First-principles data

Formula	Symmetry	Theory	Result
ScZnAsS	R3m	HSE06+D3	unit cell volume (hexagonal axes, 12 atoms) 240.5 Å³
tetragonal Cs2MgCl4	#139	r²SCAN+rVV10	volume of the unit cell (Z = 2) 428.7 Å³